Computed values

## Ca<sub>2</sub>YN<sub>2</sub> (space group #12)
DFT-HSE06 results
electronic DOS in a window of about ±0.4 eV centered on the Fermi energy: 0.124 states/eV per atom

## MgCuGa (space group #189)
DFT-r2SCAN results
real dielectric function ε<sub>1</sub>(633 nm): -7.7
imaginary part of the dielectric constant at a wavelength of 633 nm: 19

## alpha-MnMoO<sub>4</sub> (space group #12)
optB88-vdW results
remark: in its own antiferromagnetic order
magnetic moment: 0.0 μB per atom

## GaAlSeS (space group P3m1)
r2SCAN + spin-orbit coupling results
valence-band spin splitting: 0.00 meV
CB spin splitting: 0.00 meV

## NiGaGe (space group #216)
DFT-r2SCAN results
ε″ (interband, 3 eV): 15
ε″ (interband, 5 eV): 10

## Ba<sub>3</sub>(BO<sub>3</sub>)P (space group #194), Va<sub>O</sub>, optimal growth conditions for forming the defect
r2SCAN with HSE06 band edges results
remark: further charges may be stable
formation energy with the Fermi level at midgap: 1.17 eV

## CaCuPtSi2 (space group I-4m2), +2.4% biaxial strain in the (001) plane, other dimensions held
HSEsol results
electronic DOS in a window of about ±0.2 eV centered on the Fermi energy: 0.343 states/eV per atom
strain energy: 14.17 meV per atom
avg. in-plane stress (+ = tension): 5.542 GPa

## KNaPt(CN)4·3H2O (space group Cc)
r2SCAN+rVV10 results
energy above the convex hull: 133 meV per atom
E<sub>coh</sub>: 4.65 eV/atom
crystallographic density D<sub>x</sub>: 2.79 g/cm³
formation energy E<sub>f</sub> calculated with spin–orbit coupling (SOC): -0.610 eV/atom